In the lab, Si (Fd-3m) at ambient pressure shows a heat capacity of 19.9 J/(mol K) (300 K, listed as cv). In the lab, Si (diamond, Fd-3m) at ambient pressure shows a Grüneisen parameter of 0.44 and a standard entropy of 4.497 cal/(mol K) (298 K). At the GGA-PBE level, elemental silicon (Si) (at a pressure of 2 GPa) shows a Grüneisen coefficient at a temperature of 300 K of 0.399, a Cp at 300 K of 19.89 J/(mol K) and a S at 298.15 K of 19.32 J/(mol K).